{"formula": "alpha-aluminum(III) oxide", "sg": "R-3c", "case": "V_O–Si_Al pair", "xc": "DFT-r2SCAN", "remark": "Si_Al–v_O(-3) can rearrange into a lower defect; Si_Al–v_O can rearrange into a lower defect; some electrons of Si_Al(-3) may be the host's own", "binding energy (positive if they attract) (Si_Al(-3) + v_O(0) → Si_Al–v_O(-3)) [eV]": 3.19}
{"formula": "monoclinic HfO2", "sg": "P21/c", "case": "In on Hf's site next to Si on Hf's site", "xc": "DFT-r2SCAN", "remark": "some electrons of In_Hf–Si_Hf(-2) may be the host's own", "binding energy (positive if they attract) (In_Hf(-1) + Si_Hf(-1) → In_Hf–Si_Hf(-2)) [eV]": 0.14}
{"formula": "rhombohedral perovskite lanthanum aluminium oxide", "case": "V_La–Si_Al pair", "xc": "DFT-HSE06", "binding energy (positive if they attract) (Si_Al(+1) + v_La(-2) → Si_Al–v_La(-1)) [eV]": 0.25, "binding energy (positive if they attract) (Si_Al(+1) + v_La(-3) → Si_Al–v_La(-2)) [eV]": 0.34}
{"formula": "bixbyite In2O3", "sg": "Ia-3", "case": "C on O's site next to Mo on In's site", "xc": "DFT-HSE06", "remark": "a level of C_O–Mo_In may be missing", "binding energy (positive if they attract) (C_O(+2) + Mo_In(+1) → C_O–Mo_In(+3)) [eV]": 0.62, "binding energy (positive if they attract) (C_O(+2) + Mo_In(+1) + 2 e⁻ → C_O–Mo_In(+1)) [eV]": 2.01}
{"formula": "CuAu-I ordered InGaAs2", "sg": "P-4m2", "case": "Zn on Ga's site next to interstitial H, an ordered alloy", "xc": "DFT-HSE06", "binding energy (positive if they attract) (Fermi level at the valence band's top) [eV]": 0.68, "binding energy (positive if they attract) (Fermi level at mid-gap) [eV]": 0.68, "binding energy (positive if they attract) (Fermi level at the conduction band's bottom) [eV]": 0.68, "binding energy (positive if they attract) (between neutral defects) [eV]": 1.31}
{"formula": "zinc monoxide", "case": "V_O–S_O pair", "xc": "DFT-HSE06", "binding energy (positive if they attract) (S_O(0) + v_O(+2) → S_O–v_O(+2)) [eV]": 0.13, "binding energy (positive if they attract) (S_O(0) + v_O(0) → S_O–v_O(0)) [eV]": 0.10}
{"formula": "magnesium monoxide", "case": "V_Mg–Li_Mg pair", "xc": "PBE0", "remark": "the host may rearrange around Li_Mg–v_Mg(+1)", "binding energy (positive if they attract) (Li_Mg(0) + v_Mg(+1) → Li_Mg–v_Mg(+1)) [eV]": 1.19}
{"formula": "cubic scandium sesquioxide", "case": "Mg_Sc–Al_Sc pair", "xc": "DFT-r2SCAN", "binding energy (positive if they attract) (Al_Sc(0) + Mg_Sc(-1) → Al_Sc–Mg_Sc(-1)) [eV]": -0.08}
{"formula": "alpha-quartz SiO2", "sg": "P3221", "case": "B on Si's site next to interstitial F", "xc": "DFT-HSE06", "remark": "B_Si–F_i(0) can rearrange into a lower defect; B_Si–F_i can rearrange into a lower defect; F_i can rearrange into a lower defect", "binding energy (positive if they attract) (B_Si(0) + F_i(0) → B_Si–F_i(0)) [eV]": 2.62}
{"formula": "zinc-blende SiGe", "case": "Sn_Ge–P_Si pair, compositionally ordered alloy", "xc": "DFT-HSE06", "remark": "P_Si–Sn_Ge(+1) can rearrange into a lower defect; P_Si(+1) can rearrange into a lower defect; Sn_Ge(0) can rearrange into a lower defect", "binding energy (positive if they attract) (Fermi level at the valence band's top) [eV]": 0.18, "binding energy (positive if they attract) (Fermi level at mid-gap) [eV]": 0.18, "binding energy (positive if they attract) (Fermi level at the conduction band's bottom) [eV]": 0.18, "binding energy (positive if they attract) (between neutral defects) [eV]": 0.18}
{"formula": "monoclinic ZrO2", "sg": "P21/c", "case": "N on O's site next to Si on Zr's site", "xc": "DFT-r2SCAN", "binding energy (positive if they attract) (N_O(+2) + Si_Zr(0) → N_O–Si_Zr(+2)) [eV]": 1.71, "binding energy (positive if they attract) (N_O(-1) + Si_Zr(0) → N_O–Si_Zr(-1)) [eV]": 0.40}
{"formula": "hexagonal La2O3", "sg": "P-3m1", "case": "Si on La's site next to interstitial O", "xc": "DFT-HSE06", "remark": "the host may rearrange around Si_La–O_i(-3)", "binding energy (positive if they attract) (Fermi level at the conduction band's bottom) [eV]": 0.56}
{"formula": "2H-tungsten(IV) selenide", "case": "H_i–N_Se pair", "xc": "DFT-HSE06", "binding energy (positive if they attract) (N_Se(-1) + H_i(+1) → N_Se–H_i(0)) [eV]": 2.26}
{"formula": "disilicon dinitride oxide", "sg": "Cmc21", "case": "F_O–Al_Si pair", "xc": "DFT-HSE06", "binding energy (positive if they attract) (Al_Si(-1) + F_O(+1) → Al_Si–F_O(0)) [eV]": 1.57, "binding energy (positive if they attract) (Al_Si(-1) + F_O(-1) → Al_Si–F_O(-2)) [eV]": -0.43}
{"formula": "BN", "sg": "F-43m", "case": "interstitial H next to interstitial H", "xc": "DFT-HSE06", "binding energy (positive if they attract) (Fermi level at the valence band's top) [eV]": -0.39, "binding energy (positive if they attract) (Fermi level at mid-gap) [eV]": 1.52, "binding energy (positive if they attract) (Fermi level at the conduction band's bottom) [eV]": -0.09, "binding energy (positive if they attract) (between neutral defects) [eV]": 3.57}
{"formula": "tungstenite (tungsten(IV) sulfide)", "sg": "P63/mmc", "case": "Ta_W–O_S pair", "xc": "DFT-r2SCAN", "binding energy (positive if they attract) (O_S(0) + Ta_W(-1) → O_S–Ta_W(-1)) [eV]": 0.21}
{"formula": "beta-trisilicon tetranitride", "case": "Ge_Si–Al_Si pair", "xc": "DFT-HSE06", "binding energy (positive if they attract) (Al_Si(0) + Ge_Si(0) → Al_Si–Ge_Si(0)) [eV]": -0.06, "binding energy (positive if they attract) (Al_Si(-1) + Ge_Si(0) → Al_Si–Ge_Si(-1)) [eV]": -0.05}
{"formula": "wurtzite GaN", "sg": "P63mc", "case": "Cd on Ga's site next to interstitial H", "xc": "DFT-HSE06", "binding energy (positive if they attract) (Fermi level at the valence band's top) [eV]": 0.70, "binding energy (positive if they attract) (Fermi level at mid-gap) [eV]": 1.17, "binding energy (positive if they attract) (Fermi level at the conduction band's bottom) [eV]": 0.44, "binding energy (positive if they attract) (between neutral defects) [eV]": 3.90}
{"formula": "gallium monoarsenide", "case": "Ga_As–Be_Ga pair", "xc": "DFT-r2SCAN", "binding energy (positive if they attract) (Be_Ga(-1) + Ga_As(+1) → Be_Ga–Ga_As(0)) [eV]": 0.46, "binding energy (positive if they attract) (Be_Ga(-1) + Ga_As(0) → Be_Ga–Ga_As(-1)) [eV]": 0.29, "binding energy (positive if they attract) (Be_Ga(-1) + Ga_As(-1) → Be_Ga–Ga_As(-2)) [eV]": -0.35}
{"formula": "C-type yttrium sesquioxide", "case": "V_Y–V_O pair", "xc": "DFT-r2SCAN", "remark": "the host may rearrange around v_O–v_Y(+2)", "binding energy (positive if they attract) (v_O(+2) + v_Y(0) → v_O–v_Y(+2)) [eV]": 1.60}
{"formula": "β-gallium sesquioxide", "case": "Ga_i–C_O pair", "xc": "PBE0", "binding energy (positive if they attract) (C_O(0) + Ga_i(+3) → C_O–Ga_i(+3)) [eV]": 0.33, "binding energy (positive if they attract) (C_O(0) + Ga_i(+1) → C_O–Ga_i(+1)) [eV]": 3.56}
{"formula": "HfSiO4", "sg": "I41/amd", "case": "P on Si's site next to a vacancy of Si", "xc": "PBE0", "remark": "P_Si–v_Si(-3) may not be converged; P_Si–v_Si can rearrange into a lower defect; v_Si(-4) may not be converged; v_Si can rearrange into a lower defect", "binding energy (positive if they attract) (P_Si(+1) + v_Si(-4) → P_Si–v_Si(-3)) [eV]": 0.94}
{"formula": "InGaZnO4", "sg": "P2/m", "case": "vacancy of In next to a vacancy of O, an ordered alloy", "xc": "DFT-r2SCAN", "remark": "the host may rearrange around v_In–v_O(+2); a lower state of v_In–v_O(+2) may be missing; the host may rearrange around v_In(0)", "binding energy (positive if they attract) (v_In(0) + v_O(+2) → v_In–v_O(+2)) [eV]": 1.17}
{"formula": "anatase titanium(IV) oxide", "case": "H_i–N_O pair", "xc": "DFT-HSE06", "remark": "the host may rearrange around N_O–H_i(+8); N_O–H_i(+8) may not be converged; the host may rearrange around N_O(+7); N_O(+7) may not be converged", "binding energy (positive if they attract) (Fermi level at the host's own trapped hole's level) [eV]": -0.44}